r2SCAN predicts that orthorhombic intermetallic CrPd4Pt3 (Immm) has a net magnetic moment μ of 0.0 μ_B/atom.
r2SCAN+U predicts that orthorhombic potassium copper fluoride (K2CuF4) (Cmce) has a net magnetic moment μ of 0.1 μ_B/atom.
r2SCAN+rVV10 gives PtZrIrS5 (P-1) a net magnetic moment μ of 0.0 μ_B/atom.
HSE06 gives cubic intermetallic CrIr3 (Pm-3m) (remark: doubtful) a net magnetic moment μ of 0.4 μ_B/atom.